Simulation summary

1. IrCoSi (No. 62): DFT (r2SCAN) unit-cell volume (Z = 4) 146.4 Å³
2. Cs2GeSe3 (C2/m): r²SCAN+rVV10 unit cell volume 887.0 Å³, number of atoms in the cell 24
3. zincblende SiGe (No. 216): PBEsol+D3(BJ) cell volume V 166.0 Å³, number of formula units Z 4, volume per atom 20.75 Å³
4. Ni16TiSi15O48 (P1): r²SCAN+U unit-cell volume 866.4 Å³, number of formula units Z 1
5. rocksalt magnesium selenide: MACE-MPA-0 (machine-learned potential) unit cell volume (Z = 4) 166.4 Å³
6. TaIn$_{2}$Se$_{2}$ (No. 160): DFT (r2SCAN) cell volume (hexagonal axes, 15 atoms) 366.4 Å³, volume per atom 24.43 Å³
7. RuNiTh$_{2}$ (No. 225): DFT (r2SCAN) unit cell volume 348.3 Å³, number of atoms in the cell 16
8. Ir$_{2}$Ru$_{3}$Sc$_{6}$ (No. 71): hybrid DFT (HSE06) cell volume (22 atoms) 388.2 Å³
9. CuAu-ordered Ga$_{2}$PAs: GFN1-xTB (tight binding) unit-cell volume (4 atoms) 92.64 Å³
10. CuLa$_{3}$O$_{2}$S$_{3}$ (No. 62): optB88-vdW cell volume (Z = 4) 695.5 Å³
11. Sn3Ge2Si3 (P3m1): DFT (r2SCAN) conventional cell volume (8 atoms) 207.5 Å³
12. Zn$_{3}$SrBa$_{2}$O$_{6}$ (No. 5): DFT (PBEsol) volume of the unit cell 382.1 Å³, number of atoms in the cell 24, volume per atom 15.92 Å³